DFT results

According to r²SCAN shifted to the HSE06 gap, As2 Co1 Hf2 Rh1 (Pm, #6) has a long-wavelength refractive index of 3.90, an ε$_∞$ of 15.2, a real refractive index (589 nm) of 4.70, an optical birefringence (λ → ∞) of 0.018, a double refraction for 589 nm light of 0.077 and a direct absorption onset at α = 1 μm⁻¹ of 1.55 eV.

At the r²SCAN+rVV10 shifted to the HSE06 gap level, Cd1 Cl6 Cs3 K1 (R-3c, #167) shows a long-wavelength refractive index of 1.65, an ε$_∞$ of 2.72, a real refractive index (589 nm) of 1.67, an optical birefringence (λ → ∞) of 0.005, a double refraction for 589 nm light of 0.005 and an Abbe number V$_d$ of 45.

At the r²SCAN shifted to the HSE06 gap level, Cs3 Mo2 O8 Tl1 (P-3m1, #164) shows a long-wavelength refractive index of 1.86, an ε$_∞$ of 3.46, a real refractive index (589 nm) of 1.90, an optical birefringence (λ → ∞) of 0.013, a double refraction for 589 nm light of 0.010 and an Abbe number V$_d$ of 28.

At the r²SCAN+U shifted to the HSE06 gap level, F6 Fe1 Li1 Ni1 (P4$_2$nm, #102) shows a long-wavelength refractive index of 1.56, an ε$_∞$ of 2.42, a real refractive index (589 nm) of 1.58, an optical birefringence (λ → ∞) of 0.029, a double refraction for 589 nm light of 0.030 and an Abbe number V$_d$ of 39.

According to r²SCAN shifted to the HSE06 gap, Ca1 O5 Ti2 (Cmcm, #63) has a long-wavelength refractive index of 2.09, an ε$_∞$ of 4.35, a real refractive index (589 nm) of 2.15, an optical birefringence (λ → ∞) of 0.067, a double refraction for 589 nm light of 0.066 and an Abbe number V$_d$ of 24.

At the r²SCAN shifted to the HSE06 gap level, rhombohedral BaCeO3 (R-3c) shows a long-wavelength refractive index of 2.06, an ε$_∞$ of 4.24, a real refractive index (589 nm) of 2.12, an optical birefringence (λ → ∞) of 0.038, a double refraction for 589 nm light of 0.041 and an Abbe number V$_d$ of 25.

At the r²SCAN+U shifted to the HSE06 gap level, F6 Fr2 W1 (I4/mmm, #139) shows a long-wavelength refractive index of 1.56, an ε$_∞$ of 2.44, a real refractive index (589 nm) of 1.58, an optical birefringence (λ → ∞) of 0.013, a double refraction for 589 nm light of 0.015 and a direct absorption onset at α = 1 μm⁻¹ of 6.54 eV.

At the r²SCAN shifted to the HSE06 gap with spin–orbit coupling level, Bi1 C1 Ca1 F1 O4 (Pcca, #54) shows a long-wavelength refractive index of 1.96, an ε$_∞$ of 3.83, a real refractive index (589 nm) of 2.01, an optical birefringence (λ → ∞) of 0.050, a double refraction for 589 nm light of 0.059 and an Abbe number V$_d$ of 27.

At the r²SCAN+rVV10 shifted to the HSE06 gap level, Br1 Ca1 Cl2 Na1 (P2$_1$/m, #11) shows a long-wavelength refractive index of 1.66, an ε$_∞$ of 2.74, a real refractive index (589 nm) of 1.68, an optical birefringence (λ → ∞) of 0.002, a double refraction for 589 nm light of 0.003 and an Abbe number V$_d$ of 39.

At the r²SCAN+rVV10 shifted to the HSE06 gap level, In5 S4 (Pa-3, #205) shows a long-wavelength refractive index of 4.05, an ε$_∞$ of 16.4, a real refractive index (589 nm) of 2.81, a direct absorption onset at α = 1 μm⁻¹ of 0.67 eV, a calculated onset energy in excess of the band gap E$_g$ of 0.07 eV and a direct absorption onset at α = 10 μm⁻¹ of 0.73 eV.

According to r²SCAN shifted to the HSE06 gap, Rb3TlRu2O8 (P-3m1) has a long-wavelength refractive index of 2.01, an ε$_∞$ of 4.05, a real refractive index (589 nm) of 2.14, an optical birefringence (λ → ∞) of 0.055, a double refraction for 589 nm light of 0.054 and a direct absorption onset at α = 1 μm⁻¹ of 2.43 eV.

According to r²SCAN shifted to the HSE06 gap, Ba2 Bi1 Nb1 O6 (C2/m, #12) has a long-wavelength refractive index of 2.26, an ε$_∞$ of 5.10, a real refractive index (589 nm) of 2.35, an optical birefringence (λ → ∞) of 0.017, a double refraction for 589 nm light of 0.013 and an Abbe number V$_d$ of 17.

At the r²SCAN+rVV10 shifted to the HSE06 gap level, Ge1 Se3 Sr1 (C2/m, #12) shows a long-wavelength refractive index of 2.56, an ε$_∞$ of 6.55, a real refractive index (589 nm) of 2.85, an optical birefringence (λ → ∞) of 0.271, a double refraction for 589 nm light of 0.371 and a direct absorption onset at α = 1 μm⁻¹ of 2.39 eV.

According to r²SCAN shifted to the HSE06 gap, Cs2PdNp3O12 (R-3m) has a long-wavelength refractive index of 2.24, an ε$_∞$ of 5.00, a real refractive index (589 nm) of 2.36, an optical birefringence (λ → ∞) of 0.116, a double refraction for 589 nm light of 0.147 and a direct absorption onset at α = 1 μm⁻¹ of 3.18 eV.

At the r²SCAN+U shifted to the HSE06 gap level, Ga4 O9 V2 (P-3c1, #165) shows a long-wavelength refractive index of 2.00, an ε$_∞$ of 4.02, a real refractive index (589 nm) of 2.04, an optical birefringence (λ → ∞) of 0.050, a double refraction for 589 nm light of 0.059 and a direct absorption onset at α = 1 μm⁻¹ of 2.86 eV.

According to r²SCAN+rVV10 shifted to the HSE06 gap, CdC$_2$O$_4$·3H$_2$O (P-1, #2) has a long-wavelength refractive index of 1.59, an ε$_∞$ of 2.52, a real refractive index (589 nm) of 1.60, an optical birefringence (λ → ∞) of 0.037, a double refraction for 589 nm light of 0.038 and an Abbe number V$_d$ of 56.